First-principles data

crystal & space group & functional & remark & result \\
\hline
Hf3Ni2Si4 & C2/m & PET-OMat-S (machine-learned potential) & - & unit cell volume 271.7 Å³; number of atoms in the cell 18; volume per atom 15.10 Å³ \\
Au$_6$TeO$_6$ & R$\bar{3}$, rhombohedral & PBEsol & - & unit cell volume (hexagonal axes, 39 atoms) 594.4 Å³; volume per atom 15.24 Å³ \\
tetragonal BaNi$_2$As$_2$ & - & PBE & - & unit cell volume 205.1 Å³; number of formula units Z 2 \\
Ta-Mo-Pt compound TaMoPt$_8$ & Cmmm, orthorhombic & r2SCAN & - & unit cell volume (20 atoms) 308.9 Å³ \\
molybdenum tin selenide (MoSnSe$_4$) & Imma, orthorhombic & MACE-MPA-0 (machine-learned potential) & - & unit cell volume 623.6 Å³; number of atoms in the cell 24 \\
niobium tungsten vanadium oxide (Nb$_2$WVO$_8$) & Cmm2, orthorhombic & PET-OMat-S (machine-learned potential) & not the ground state; doubtful: it relaxed to a cell whose proportions differ from the given one's by over 8% & unit cell volume (24 atoms) 292.0 Å³ \\
CdZnSe2 & P-4m2 & r2SCAN & - & unit cell volume 102.1 Å³; number of formula units Z 1; volume per atom 25.51 Å³ \\
niobium rhodium arsenide (NbRhAs$_2$) & Pnma, orthorhombic & r2SCAN & - & unit cell volume 261.0 Å³; number of atoms in the cell 16; volume per atom 16.31 Å³ \\
yttrium gold oxide (YAuO$_2$) & P6$_3$/mmc, hexagonal & r2SCAN & - & unit cell volume 132.1 Å³; number of formula units Z 2 \\
niobium metal & - & PBEsol & - & unit cell volume 34.98 Å³; number of atoms in the cell 2 \\
HfTi$_3$V$_2$Si$_4$Ge$_2$ & Pmm2, orthorhombic & TM & - & unit cell volume (12 atoms) 174.6 Å³; volume per atom 14.55 Å³ \\
Bi2TeSe5 & P-3 & r2SCAN+rVV10 & - & unit cell volume 697.9 Å³; number of atoms in the cell 24 \\
Co$_2$SbAsS$_2$ & P2$_1$, monoclinic & r2SCAN+rVV10 & - & unit cell volume (12 atoms) 183.8 Å³ \\
PtCoO$_2$ delafossite & - & PBEsol & - & unit cell volume (hexagonal axes, Z = 3) 120.9 Å³ \\
gallium(III) phosphide & R$\bar{3}$m, rhombohedral & PET-OMat-S (machine-learned potential) & - & unit cell volume (hexagonal axes) 252.9 Å³; number of formula units Z 6 \\
aluminum indium nitride (AlIn$_3$N$_4$) & P$\bar{4}$3m, cubic & SCAN+rVV10 & - & unit cell volume 112.1 Å³; number of formula units Z 1 \\
In$_3$Al$_3$S$_2$Te$_4$ & Cm, monoclinic & HSE06+D3 & - & unit cell volume (24 atoms) 756.3 Å³ \\
barium strontium chromium oxide (BaSr$_2$Cr$_6$O$_{12}$) & P$\bar{6}$, hexagonal & PBE+U & - & unit cell volume (21 atoms) 247.8 Å³; volume per atom 11.80 Å³ \\
Ag-Al compound AgAl & I4$_1$/amd, tetragonal & PBE & - & unit cell volume 135.9 Å³; number of atoms in the cell 8; volume per atom 16.99 Å³ \\
Zn$_3$S$_2$Se & Cmc2$_1$, orthorhombic & MACE-MPA-0 (machine-learned potential) & - & unit cell volume (Z = 4) 514.0 Å³ \\
scandium niobium nitride (ScNbN$_2$) & I4$_1$/amd, tetragonal & r2SCAN & - & unit cell volume 173.8 Å³; number of atoms in the cell 16 \\
Ti₅ZnB₃N₂ & Cmcm & r2SCAN & - & unit cell volume (Z = 4) 458.5 Å³; volume per atom 10.42 Å³ \\
InGaTe2 & P-3m1 & r2SCAN+rVV10 & - & unit cell volume 265.7 Å³; number of formula units Z 2; volume per atom 33.21 Å³ \\
Rh-In-Sn compound Rh$_4$InSn$_6$ & I$\bar{4}$2m, tetragonal & r2SCAN & - & unit cell volume (22 atoms) 463.2 Å³ \\
Ba$_3$Ga$_2$GeSi & C2/c, monoclinic & PBEsol & - & unit cell volume (28 atoms) 840.0 Å³ \\
Mg$_4$Te$_3$S & Cm, monoclinic & PBEsol & - & unit cell volume 484.3 Å³; number of formula units Z 2 \\
Sb$_3$AsTe$_6$ & Pmc2$_1$, orthorhombic & r2SCAN+rVV10 & - & unit cell volume 655.6 Å³; number of formula units Z 2 \\
HfO2 & C2/m & PBE & - & unit cell volume (Z = 8) 351.6 Å³; volume per atom 14.65 Å³ \\
InB$_4$N$_5$ & Imm2, orthorhombic & OFR2 & - & unit cell volume 148.6 Å³; number of atoms in the cell 20 \\
lanthanum gallium carbide (LaGaC$_6$) & P6/mmm, hexagonal & r2SCAN+D4 & - & unit cell volume (Z = 2) 200.0 Å³; volume per atom 12.50 Å³ \\
gadolinium tantalum oxide (GdTa$_3$O$_9$) & P2$_1$/m, monoclinic & PBE+U & - & unit cell volume 336.4 Å³; number of formula units Z 2 \\
Zn7Se2Te5 & R3m & PBE & - & unit cell volume (hexagonal axes) 1168 Å³; number of formula units Z 3 \\